Simulation summary

We ran r2SCAN on Bi2TeO6 in Cmce and found that its cell volume V is 482.7 Å³ and its number of formula units Z is 4. We ran r2SCAN on L12 PtNi3 in Pm-3m and found that its cell volume V is 47.61 Å³ and its number of formula units Z is 1. We ran PET-OMat-S (machine-learned potential) on YPt2NiB in P4/mmm and found that its cell volume V is 76.21 Å³, its number of formula units Z is 1 and its volume per atom is 15.24 Å³. We ran HISS on CdHg2ZnS4 in Amm2 and found that its cell volume V (16 atoms) is 380.2 Å³. We ran r2SCAN on Li2AlO2F in P-3m1 and found that its cell volume V (Z = 1) is 47.76 Å³. We ran r2SCAN on LaNbO4 in Cmc21 and found that its cell volume V is 328.3 Å³ and its number of formula units Z is 4. When BeCu2SiSe4 in I-42m is calculated with PBEsol, the cell volume V (Z = 2) is 309.5 Å³. When D03 Fe3Ga in Fm-3m is calculated with PBE, the cell volume V is 195.7 Å³ and the number of atoms in the cell is 16. We ran SG4 on Mg9InAl2 in P4/mmm and found that its cell volume V is 253.5 Å³ and its number of atoms in the cell is 12. When Th11Os8Ta2B2O20 in P4/mmm is calculated with r2SCAN, the cell volume V is 636.8 Å³ and the number of formula units Z is 1. When Cd3ZnS3Te in R3m is calculated with Stillinger-Weber (force field), the cell volume V (hexagonal axes, 24 atoms) is 615.4 Å³. When Mg6In2Ga in C2/m is calculated with r2SCAN, the cell volume V is 395.3 Å³, the number of formula units Z is 2 and the volume per atom is 21.96 Å³. We ran HSE06 on Be2CdZnTe4 in P3m1 and found that its cell volume V (8 atoms) is 216.3 Å³. We ran r2SCAN+D3(BJ)-ATM on LuGaO3 in R32 and found that its cell volume V (hexagonal axes) is 346.2 Å³ and its number of atoms in the cell is 30. When 15R-ZnS is calculated with LDA, the cell volume V (hexagonal axes) is 568.7 Å³ and the number of formula units Z is 15. We ran r2SCAN on SrP2N4 in Ama2 and found that its cell volume V is 342.4 Å³ and its number of atoms in the cell is 28. We ran PET-OMat-S (machine-learned potential) on ZnIn3Se3S in Pm-3m and found that its cell volume V (Z = 1) is 188.9 Å³. When Cs9(CN)2I7 in P-3 is calculated with r2SCAN, the cell volume V (20 atoms) is 847.8 Å³. When CoNiGeSi in P21/m is calculated with MACE-MPA-0 (machine-learned potential), the cell volume V (8 atoms) is 101.2 Å³ and the volume per atom is 12.65 Å³. We ran r2SCAN+D3(BJ) on ZrPt7Ge2 in I4/mmm and found that its cell volume V (Z = 2) is 324.4 Å³. When ScGaO3 in P63/mmc is calculated with PBE, the cell volume V (10 atoms) is 115.1 Å³. We ran MACE-MPA-0+D3(BJ) (machine-learned potential) on In3AlO6 in R3 and found that its cell volume V (hexagonal axes) is 350.5 Å³ and its number of atoms in the cell is 30. When Ta5VC6 in C2/m is calculated with optB88-vdW, the cell volume V is 262.9 Å³, the number of formula units Z is 2 and the volume per atom is 10.96 Å³. When Hf3CuGa3 in Cmcm is calculated with r2SCAN, the cell volume V is 486.4 Å³ and the number of formula units Z is 4. When TiMo3W2PtCu in Pm is calculated with HSE06, the cell volume V (Z = 1) is 120.7 Å³. When AgBSe2 in Cc is calculated with r2SCAN, the cell volume V is 372.9 Å³ and the number of atoms in the cell is 16. We ran mBEEF on HfNb5 in Cmmm and found that its cell volume V is 216.8 Å³, its number of formula units Z is 2 and its volume per atom is 18.07 Å³. We ran r2SCAN on ZrRhPdAl in I-4m2 and found that its cell volume V is 127.8 Å³ and its number of atoms in the cell is 8. When In3GaP3Sb in Pmm2 is calculated with PBEsol, the cell volume V is 207.5 Å³ and the number of formula units Z is 1. We ran r2SCAN+U on BiCrUO6 in P-31c and found that its cell volume V is 248.2 Å³ and its number of atoms in the cell is 18. We ran r2SCAN on ordered In0.5Al0.5Sb in P3m1 and found that its cell volume V (12 atoms) is 386.9 Å³. When 4H-SiC is calculated with PBEsol, the cell volume V is 82.53 Å³ and the number of atoms in the cell is 8.